Task: estimate the r2SCAN+rVV10 result for CuSbS3 (R-3) (at 600 K).
Answer: median group velocity of heat-carrying phonons along the direction of highest thermal conductivity 2.8 km/s and median relaxation time of heat-carrying phonons along the highest-κ direction 17 ps

Q: What does rSCAN give for Sr2CN2F2 (P-3m1) (remark: doubtful)?
A: The hole conductivity effective mass (directional harmonic mean) is 6.339 m_0.

Task: estimate the r²SCAN result for eta-carbide W6Fe6C.
Answer: n(W 5d) per atom summed over filled states 5.0, normalized first moment of the occupied W 5d projected density of states about EF -3.00 eV, n(Fe 3d) per atom summed over filled states 6.7, normalized first moment of the occupied Fe 3d projected density of states about EF -2.86 eV, n(C 2p) per atom summed over filled states 3.3 and normalized first moment of the occupied C 2p projected density of states about EF -5.56 eV

Q: What does r2SCAN-L give for a Ti dopant on a Hf site in hexagonal ScHfPt4In2 (P-6m2) (substituted fraction x = 1/4)?
A: The density of states within about 0.4 eV of the Fermi energy is 0.536 states/eV per atom.